Computed values

With BEEF-vdW, we obtain for neutral antisite Tl on the I sublattice (Tl_I) in a sheet of TlAcI (cell size N_atoms = 24) (remark: doubtful: differences from other cells or methods may come from unequal k-meshes, smearings or other settings) a largest on-site spin moment of 0.304 μB.

With r2SCAN+rVV10, we obtain for Th2Tl3NaSe6 (C2/m) an average atomic basin volume of sodium from Bader analysis of 9.8 Å^3, an average atomic basin volume of thallium from Bader analysis of 31.5 Å^3, an average atomic basin volume of thorium from Bader analysis of 22.4 Å^3 and an average atomic basin volume of selenium from Bader analysis of 36.0 Å^3.

With r2SCAN+U shifted to the HSE06 gap, we obtain for MoTaCa2O6 (P21/c) a long-wavelength index of refraction of 2.21, an optical permittivity ε_opt of 4.89, a refractive index at 589 nm of 2.32, a static electronic birefringence of 0.024, an optical anisotropy Δn (589 nm) of 0.030 and a direct-transition absorption onset at α = 1 × 10⁴ cm⁻¹ of 3.01 eV.

With r2SCAN+U shifted to the HSE06 gap, we obtain for Mn2Rb3Cl4F3 (Imm2) a long-wavelength index of refraction of 1.61, an optical permittivity ε_opt of 2.60, a refractive index at 589 nm of 1.63, a static electronic birefringence of 0.057, an optical anisotropy Δn (589 nm) of 0.062 and a V-number of 51.

Calculations on vacancy-mediated Mg self-diffusion in MgTe (F-43m) (ion charge: 2, path: the easiest) with r2SCAN+rVV10 on a learned potential's paths yield an E_m of 0.73 eV.

With r2SCAN, we obtain for Ca5As2OS (Cmc21) an unsigned quadrupole coupling constant (QCC) of S of 2.10 MHz and a highest ν_NQR(S) of 1.19 MHz.

Calculations on GaB2P2Sb (P3m1) with HISS yield a stiffness matrix element C13 of 45.21 GPa, a stiffness matrix element C33 of 297.1 GPa, a stiffness matrix element C44 of 88.14 GPa, a VRH Poisson's ratio of 0.184, a theoretical Vickers hardness (H_v, empirical model) of 14.54 GPa and a polycrystalline longitudinal sound velocity of 7.303 km/s.

With r2SCAN+rVV10, we obtain for PuPaNaS4 (Imma) a local magnetic moment on Pa of 0.92 μB and a local magnetic moment on Pu of 4.73 μB.

Calculations on Y2ZnSi2 (P4/mbm) with r2SCAN yield a B_0 of 86 GPa.

With r2SCAN, we obtain for ZnCu3Ca2P4 (P-4m2) a wavelength of the reflectance dip of 630 nm and a reflectivity at the bottom of the spectral dip of 32 %.

With r2SCAN, we obtain for Ag3SrGe (P4/nmm) a DOS at E_F of 0.41 per eV per atom.

Calculations on Ag4PtY5 (P4/mmm) with r2SCAN yield a G-modulus of 31.0 GPa, a Young's modulus of 82.2 GPa, a Poisson's ratio ν of 0.33, a density ρ of 7.65 g/cm^3, a K of 79.4 GPa and a universal anisotropy factor A_U of 0.05.